When monoclinic Ba₃YSb₃ [C2/c] is calculated with r2SCAN+rVV10, the cell volume per atom is 38.6 Å³/atom. We ran HSE06+D3(BJ) on monoclinic IBr [P2₁/c] (under 4 GPa pressure) and found that its lowest optical-branch frequency at the BZ center (negative for an imaginary mode) is 28.56 cm-1. When triclinic LaFeN₃ [P1̄] is calculated with r2SCAN, the 5d-projected local density of states at the Fermi level per eV per lanthanum atom is 0.027, the 4f-projected local density of states at the Fermi level per eV per lanthanum atom is 0.020, the 3d-projected local density of states at the Fermi level per eV per iron atom is 0.13 and the 2p-projected local density of states at the Fermi level per eV per nitrogen atom is 0.059. When SrZnAsO [P-3m1] is calculated with r2SCAN, the 2p-projected electron count per O site in the occupied bands is 5.4 and the O 2p-band center vs. VBM (occupied states) is -3.53 eV. When orthorhombic PdAu₁₄Ga [Amm2] is calculated with r2SCAN, the density of states at the Fermi level is 0.31 per eV per atom. When Ba2NiPtO6 [Fm-3m] is calculated with r2SCAN+U, the B_0 is 140 GPa. When orthorhombic BaCu₂Se₂ [Pnma] is calculated with r2SCAN, the single-crystal elastic constant C44 is 30.5 GPa, the single-crystal elastic constant C55 is 29.3 GPa and the single-crystal elastic constant C66 is 36.9 GPa. We ran r2SCAN+rVV10 on triclinic C₂₀H₁₀N₄O₂ [P1̄] and found that its pressure derivative of the band gap is -64.0 meV/GPa, its calculated band-gap deformation potential dE_g/d ln V is 1.01 eV, its calculated change in the smallest direct energy gap per unit volumetric strain is 0.98 eV and its bulk modulus under hydrostatic loading is 15.8 GPa.